Simulation summary

formula & theory & result \\
\hline
Sb (0001)/TaN (101̄0) (tungsten carbide type) & r2SCAN+rVV10 & work of separation 0.46 J/m²; work of adhesion (at most twice the metal's surface energy) 0.46 J/m²; contact angle 59 degrees; spacing 2.92 Å \\
Pnna GeAsSe(001) on P-1 HfZrO4(001) [baddeleyite (001)] & r2SCAN+rVV10 & work of separation 0.527 J/m²; shortest distance across 2.81 Å; interface dipole -0.812 eV \\